{"formula": "rhombohedral Co3Mn3S8", "sg": "R-3m, No. 166", "xc": "DFT-r2SCAN", "unit cell volume (hexagonal axes) [Å³]": 699.3, "number of atoms in the cell": 42}
{"formula": "tetragonal Ba2Ag4InPb3", "sg": "P-4m2, No. 115", "xc": "HSE03", "unit cell volume [Å³]": 286.1, "number of formula units Z": 1}
{"formula": "triclinic Be4Si11H21", "sg": "P-1, No. 2", "xc": "DFT-r2SCAN", "unit cell volume (Z = 2) [Å³]": 1110}
{"formula": "monoclinic ordered Cs1.5K0.5LiP", "sg": "Pm, No. 6", "xc": "PET-OMAD-S (machine-learned potential)", "remark": "doubtful: it relaxed to a cell whose proportions differ from the given one's by over 8%", "unit cell volume (8 atoms) [Å³]": 258.8}
{"formula": "CaPb2Hf3O9", "sg": "Cmmm", "xc": "DFT-PBEsol", "unit cell volume (Z = 2) [Å³]": 410.7}
{"formula": "tetragonal Pb4Ga4GeS12", "sg": "P-42_1c, No. 114", "xc": "PBE+D3", "unit cell volume (Z = 2) [Å³]": 972.3}
{"formula": "alpha-quartz BeF2", "sg": "P3121", "xc": "DFT-PBEsol", "unit cell volume [Å³]": 101.3, "number of atoms in the cell": 9}
{"formula": "orthorhombic GeNbCSn", "sg": "Pmm2, No. 25", "xc": "MACE-MPA-0 (machine-learned potential)", "remark": "doubtful: it relaxed to a cell whose proportions differ from the given one's by over 8%", "unit cell volume (4 atoms) [Å³]": 79.59}